Compound	Symmetry	Functional	Result
AlGeBi	Cc	r2SCAN	unit-cell volume 697.2 Å³; number of atoms in the cell 24; volume per atom 29.05 Å³
W2Mo	Cmme	LDA	cell volume V (12 atoms) 184.6 Å³
Na2UO4	Cmmm	r2SCAN	cell volume V 226.1 Å³; number of atoms in the cell 14
Ba2TlTaO6	Fm-3m	r2SCAN+D3(BJ)-ATM	conventional cell volume (Z = 4) 595.5 Å³
MnNi	Amm2	MEAM (force field)	unit cell volume 46.92 Å³; number of atoms in the cell 4; volume per atom 11.73 Å³
Cd2HgS2Se	I-4m2	PET-MAD-S 1.6 (machine-learned potential)	volume of the conventional unit cell 321.2 Å³; number of atoms in the cell 12
NASICON-type NaTi2(PO4)3	-	HSE06	cell volume V (hexagonal axes, 108 atoms) 1369 Å³
SrPdSe	Cmcm	r2SCAN	unit-cell volume (12 atoms) 294.2 Å³
Ca3Mg3Ge2O2	Fmm2	LDA	conventional cell volume (Z = 4) 703.0 Å³
CaBi2Sb2O9	Fmm2	r2SCAN	unit cell volume 752.6 Å³; number of formula units Z 4; volume per atom 13.44 Å³
SnGeSi4O12	C2	vdW-DF-cx	volume of the unit cell 456.2 Å³; number of atoms in the cell 36; volume per atom 12.67 Å³
cubic ZrC	-	PET-OMAD-S (machine-learned potential)	unit-cell volume 101.7 Å³; number of atoms in the cell 8
Ni3InP5	Pmn21	r2SCAN+rVV10	cell volume V 524.5 Å³; number of atoms in the cell 36
AgCuIn2S4	I-4	r2SCAN+D4	cell volume V (Z = 2) 361.0 Å³
KCu2TaS4	Ama2	r2SCAN	volume of the unit cell (32 atoms) 758.1 Å³; volume per atom 23.69 Å³
CaCd2PdPt	Cmcm	HSE06	unit cell volume 436.3 Å³; number of formula units Z 4
C10H6Br2	Pnma	r2SCAN+rVV10	unit-cell volume 882.0 Å³; number of atoms in the cell 72
ferroelectric LiNbO3	R3c	SevenNet-0 (machine-learned potential)	cell volume (hexagonal axes) 334.1 Å³; number of formula units Z 6
zinc blende GaAs	F-43m	PBE	unit-cell volume 191.9 Å³; number of atoms in the cell 8
HfSn2O6	P-3m1	MACE-MPA-0 (machine-learned potential)	conventional cell volume (Z = 1) 98.84 Å³; volume per atom 10.98 Å³
wurtzite AlAs	P6_3mc	r2SCAN+rVV10	cell volume 90.95 Å³; number of atoms in the cell 4
tetragonal Zr2Fe	-	r2SCAN	cell volume V (12 atoms) 228.1 Å³
BaMgF4	Cmc2_1	rVV10	unit cell volume (Z = 4) 354.5 Å³; volume per atom 14.77 Å³
C3Si	Pmma	GFN1-xTB (tight binding)	unit-cell volume 65.98 Å³; number of formula units Z 2
fcc La	Fm-3m	PET-OMat-S (machine-learned potential)	unit cell volume (4 atoms) 146.6 Å³
AuInGeS4	I-4	MACE-MPA-0+D3(BJ) (machine-learned potential)	cell volume (14 atoms) 329.0 Å³; volume per atom 23.50 Å³
C3H3BrN2O3	P21/m	HSE06+D3	volume of the unit cell (Z = 2) 294.2 Å³
VMoCo2Si2	P-4m2	PBE	cell volume (Z = 1) 82.39 Å³; volume per atom 13.73 Å³
CaMn2Ge2	I4/mmm	r2SCAN	conventional cell volume (Z = 2) 189.0 Å³
RhAl2	Cmcm	r2SCAN	unit-cell volume (12 atoms) 167.8 Å³; volume per atom 13.98 Å³
K2NiO2	I4/mmm	SevenNet-0+D3(BJ) (machine-learned potential)	cell volume V 197.2 Å³; number of formula units Z 2
Ti4SiN2	Cmcm	PBEsol	unit cell volume 331.5 Å³; number of atoms in the cell 28; volume per atom 11.84 Å³